Simulation summary

Task: estimate the DFT-LDA result for Mo1 N2 Zn1 (P63/mmc) (remark: doubtful: the gap is so narrow that the bands may be inverted).
Answer: hole effective mass (harmonic mean over directions) 0.810 m₀

Task: estimate the r2SCAN meta-GGA result for the (1 0 0) surface of Cu3 O16 P4 Sn1 (Pm) (terminated by 3 O, with O beneath, from the bulk band edges).
Answer: surface electron affinity (EA) 7.22 eV

Task: estimate the EAM (force field) result for Co2FeAl (Fm-3m) (+1.6% biaxial strain in the (110) plane).
Answer: elastic strain energy 5.473 meV/atom and average in-plane stress (tensile positive) 4.310 GPa

Q: What does MACE-MPA-0 (machine-learned potential) give for Ba2 Be1 N2 (I4/mmm) (under uniaxial strain of +1.5% in the [100] direction, other dimensions fixed)?
A: The elastic strain energy is 1.200 meV/atom and the σ (uniaxial, tension positive) is 1.214 GPa.

Q: What does r2SCAN+rVV10 give for P63/mmc InSe(0001) on P21/m Zn3Mo2O9(001)?
A: The interfacial work of separation is 0.339 J/m2, the closest atomic contact across the interface is 2.81 Å and the interfacial dipole is -0.616 eV.

Q: What does r2SCAN meta-GGA give for BaCaMg2Au4 (R-3m)?
A: The bare Drude plasma energy is 4.91 eV, the smallest principal Drude plasma energy ħω_p is 2.93 eV, the energy of the lowest plasmon mode is 7.79 eV, the −Re(ε)/Im(ε) at a wavelength of 633 nm is 0.73, the total solar absorptance of an opaque surface is 34 % and the T_vis of a 10 nm film is 39 %.

Task: estimate the PET-OMat-S (machine-learned potential) result for Pt3 Te2 (R32).
Answer: elastic modulus C44 27.08 GPa, ν (Hill average) 0.368, polycrystalline P-wave velocity 3.419 km s⁻¹, speed of sound (shear waves, polycrystal) 1.564 km s⁻¹ and θD^el 188.1 K

Q: What does r2SCAN+U shifted to the HSE06 gap give for LiU2O6 (Pnn2)?
A: The static refractive index n(0) is 2.12, the high-frequency dielectric constant is 4.47, the RI at 589 nm is 2.19, the double refraction at long wavelengths is 0.074, the Δn at 589 nm is 0.080 and the Vd is 20.

Q: What does HSE06 hybrid DFT give for Br6 Cd1 La1 Na1 (P-31c)?
A: The calculated minimum direct energy gap is 4.59 eV and the calculated Eg^SOC is 4.50 eV.

Q: What does r2SCAN meta-GGA give for Pt5 Y1 (Cmmm)?
A: The atomic volume is 16.6 A^3/atom.

Task: estimate the HSE06 hybrid DFT result for Cr1 Ta7 (Cmmm).
Answer: density of states within about 0.2 eV of the Fermi energy 0.972 states/eV per atom

Q: What does r2SCAN+rVV10 give for amorphous Ge-Te-Si (39 at.% Te and 11 at.% Si, balance Ge) (remark: a learned potential made the glass)?
A: The cv (harmonic, 500 K) is 0.274 J g⁻¹ K⁻¹ and the cv (harmonic, 600 K) is 0.276 J g⁻¹ K⁻¹.

Q: What does r2SCAN+rVV10 give for the (01-12) surface of CdSe (cadmium selenide) (P3221)?
A: The surface energy γ is 0.44 J/m2.

Q: What does r2SCAN meta-GGA give for Tl2Cu2NpS4 (C2/m)?
A: The average phonon frequency of the Tl atoms is 39 1/cm, the average phonon frequency of the Cu atoms is 114 1/cm, the average phonon frequency of the Np atoms is 101 1/cm and the average phonon frequency of the S atoms is 221 1/cm.

Task: estimate the r2SCAN meta-GGA result for the (10-10) surface of Ti5Ru (P63/mmc) (4.7 Å film).
Answer: workfunction 3.87 eV

Q: What does BEEF-vdW give for 2H-NbS2 (P63/mmc) (+1.2% biaxial strain in the (0001) plane)?
A: The lowest ω_opt(Γ) (< 0 if imaginary) is 20.09 1/cm.

Task: estimate the r2SCAN meta-GGA result for 6H-Ba3SrTa2O9.
Answer: VB1–VB2 splitting 0.00 eV

Q: What does r2SCAN + SOC give for Cd1 O3 Pd1 (R-3)?
A: The valence-band spin-splitting energy is 0.00 meV, the valence-band spin-splitting constant is 0.00 eV Å, the energy separation of the spin-split conduction bands is 0.00 meV and the conduction-band spin-splitting coefficient α is 0.00 eV Å.

Task: estimate the r2SCAN meta-GGA result for Hg4SSe2Te (P3m1).
Answer: lowest ω_opt(Γ) (< 0 if imaginary) 15.04 1/cm

Task: estimate the PET-OMat-S (machine-learned potential) result for UAl2 (uranium dialuminide) (Fd-3m).
Answer: atomic volume 19.2 A^3/atom

Q: What does r2SCAN meta-GGA give for the (100) surface of K3ZnH5 (I4/mcm) (ending in K over 2 H)?
A: The vertical relaxation of surface potassium (negative towards the centre of the slab) is -0.09 Å.

Task: estimate the r2SCAN meta-GGA result for Ge1 Li1 Se1 (R-3m).
Answer: E_form -0.76 eV atom⁻¹

Task: estimate the r2SCAN meta-GGA result for TiP (P63/mmc).
Answer: temperature coefficient of resistivity at room temperature 0.41 % per K, ρ(77 K) 2.1 micro-ohm cm, electrical resistivity ρ at room temperature of a 8 nm wire oriented along the most favourable of the three axes 43 micro-ohm cm, current-weighted average electron MFP ⟨ℓ⟩ at room temperature 8.5 nm, Drude scattering time τ at room temperature 22 fs and Wiedemann–Franz estimate of κe at room temperature 27 W/(m·K)

Q: What does strained cells' stresses (r2SCAN+rVV10) give for Al1 Bi3 S6 (Cmc21)?
A: The input longitudinal modulus for the AMSET calculation is 88 GPa.